{"compound": "orthorhombic PbTiSe3", "space_group": "Amm2, No. 38", "method": "MACE-MPA-0 (machine-learned potential)", "volume of the unit cell [Å³]": 275.6, "number of atoms in the cell": 10}
{"compound": "monoclinic Y6SnAs2Se3", "space_group": "C2/m, No. 12", "method": "r²SCAN+rVV10", "unit cell volume [Å³]": 601.9, "number of atoms in the cell": 24}
{"compound": "NaCl-type tin antimonide", "method": "DFT-LDA", "unit-cell volume (8 atoms) [Å³]": 220.5}
{"compound": "orthorhombic YHf3N5", "space_group": "Cmcm, No. 63", "method": "r2SCAN meta-GGA", "cell volume V (Z = 4) [Å³]": 451.4}
{"compound": "rhombohedral TaV2MoO6", "space_group": "R3, No. 146", "method": "vdW-DF-cx", "remark": "doubtful: it relaxed to a cell whose proportions differ from the given one's by over 8%", "unit cell volume (hexagonal axes) [Å³]": 315.2, "number of atoms in the cell": 30}
{"compound": "monoclinic Tl2AgSbS4", "space_group": "C2/c, No. 15", "method": "r²SCAN+rVV10", "volume of the conventional unit cell (32 atoms) [Å³]": 863.0}
{"compound": "tetragonal U2Co2Al", "space_group": "P4/mbm, No. 127", "method": "r2SCAN meta-GGA", "unit-cell volume [Å³]": 171.8, "number of formula units Z": 2}
{"compound": "monoclinic LiAg7O4", "space_group": "C2/m, No. 12", "method": "MACE-MPA-0 (machine-learned potential)", "unit cell volume [Å³]": 431.1, "number of formula units Z": 2, "volume per atom [Å³]": 17.96}
{"compound": "tetragonal Rb2BaSiSe4", "space_group": "I-42m, No. 121", "method": "DFT (PBEsol)", "unit cell volume [Å³]": 567.3, "number of formula units Z": 2, "volume per atom [Å³]": 35.45}
{"compound": "orthorhombic Hf4In5Al", "space_group": "Cmmm, No. 65", "method": "r²SCAN+rVV10", "conventional cell volume (20 atoms) [Å³]": 425.6, "volume per atom [Å³]": 21.28}
{"compound": "trigonal Ti6O", "space_group": "P-31m, No. 162", "method": "PET-OMAD-S (machine-learned potential)", "cell volume V (Z = 1) [Å³]": 103.6}
{"compound": "NaBiF2Cl2", "space_group": "P4mm", "method": "SevenNet-l3i5 (machine-learned potential)", "volume of the unit cell [Å³]": 107.8, "number of atoms in the cell": 6}